DFT results

Q: What does r2SCAN+rVV10 give for Fr4CrPo4 (I-42m, #121)?
A: The ΔE_hull is 85 meV/atom, the crystal density is 6.26 g/cc and the formation energy E_f calculated with spin–orbit coupling (SOC) is -0.667 eV per atom.